{"compound": "WO5P", "space_group": "Fddd, no. 70", "method": "r2SCAN+U shifted to the HSE06 gap", "refractive index at long wavelengths": 2.11, "electronic permittivity": 4.43, "refractive index at 589 nm": 2.08, "birefringence at long wavelengths": 0.237, "birefringence at 589 nm": 0.099, "onset of direct absorption at 1 per μm [eV]": 1.29}
{"compound": "KHSO5·H2O", "space_group": "C2/c", "method": "r2SCAN+rVV10 shifted to the HSE06 gap", "refractive index at long wavelengths": 1.52, "electronic permittivity": 2.31, "refractive index at 589 nm": 1.53, "birefringence at long wavelengths": 0.061, "birefringence at 589 nm": 0.063, "Abbe number": 84}
{"compound": "BiRh2Ti2Sb", "space_group": "Pm, no. 6", "method": "r2SCAN shifted to the HSE06 gap", "refractive index at long wavelengths": 4.11, "electronic permittivity": 16.9, "refractive index at 589 nm": 5.82, "birefringence at long wavelengths": 0.008, "birefringence at 589 nm": 0.046, "onset of direct absorption at 1 per μm [eV]": 1.97}
{"compound": "YSm3Li4Se8", "space_group": "R-3m, no. 166", "method": "r2SCAN shifted to the HSE06 gap", "refractive index at long wavelengths": 2.49, "electronic permittivity": 6.20, "refractive index at 589 nm": 2.68, "birefringence at long wavelengths": 0.108, "birefringence at 589 nm": 0.146, "onset of direct absorption at 1 per μm [eV]": 3.24}
{"compound": "Zn2PbF6", "space_group": "P-31m, no. 162", "method": "r2SCAN shifted to the HSE06 gap + spin-orbit coupling", "refractive index at long wavelengths": 1.63, "electronic permittivity": 2.65, "refractive index at 589 nm": 1.65, "birefringence at long wavelengths": 0.007, "birefringence at 589 nm": 0.008, "Abbe number": 39}
{"compound": "Fe2Rb3I8", "space_group": "P1, no. 1", "method": "r2SCAN+U+rVV10 shifted to the HSE06 gap", "refractive index at long wavelengths": 1.94, "electronic permittivity": 3.78, "refractive index at 589 nm": 2.15, "birefringence at long wavelengths": 0.024, "birefringence at 589 nm": 0.122, "onset of direct absorption at 1 per μm [eV]": 1.81}
{"compound": "Cr2GdLiO8", "space_group": "I-4m2, no. 119", "method": "r2SCAN shifted to the HSE06 gap", "refractive index at long wavelengths": 2.13, "electronic permittivity": 4.55, "refractive index at 589 nm": 2.23, "birefringence at long wavelengths": 0.120, "birefringence at 589 nm": 0.130, "Abbe number": 16}
{"compound": "LuLiFr2I6", "space_group": "Fm-3m, no. 225", "method": "r2SCAN+rVV10 shifted to the HSE06 gap", "refractive index at long wavelengths": 1.97, "electronic permittivity": 3.90, "refractive index at 589 nm": 2.04, "Abbe number": 21, "onset of direct absorption at 1 per μm [eV]": 4.48, "calculated onset above band gap [eV]": 0.19}
{"compound": "Mn2Ba2PO3F7", "space_group": "P21/c, no. 14", "method": "r2SCAN+U shifted to the HSE06 gap", "refractive index at long wavelengths": 1.56, "electronic permittivity": 2.43, "refractive index at 589 nm": 1.57, "birefringence at long wavelengths": 0.021, "birefringence at 589 nm": 0.022, "Abbe number": 76}
{"compound": "V5CdTl4O15Cl", "space_group": "P4, no. 75", "method": "r2SCAN shifted to the HSE06 gap", "refractive index at long wavelengths": 2.08, "electronic permittivity": 4.32, "refractive index at 589 nm": 2.16, "birefringence at long wavelengths": 0.043, "birefringence at 589 nm": 0.029, "Abbe number": 16}
{"compound": "PdNiF6", "space_group": "Fm-3m, no. 225", "method": "r2SCAN+U shifted to the HSE06 gap", "refractive index at long wavelengths": 1.80, "electronic permittivity": 3.24, "refractive index at 589 nm": 1.89, "Abbe number": 12, "onset of direct absorption at 1 per μm [eV]": 3.19, "calculated onset above band gap [eV]": 0.28}
{"compound": "SnBaH2Cl8", "space_group": "P-1, no. 2", "method": "r2SCAN+rVV10 shifted to the HSE06 gap", "refractive index at long wavelengths": 1.75, "electronic permittivity": 3.06, "refractive index at 589 nm": 1.78, "birefringence at long wavelengths": 0.107, "birefringence at 589 nm": 0.112, "Abbe number": 32}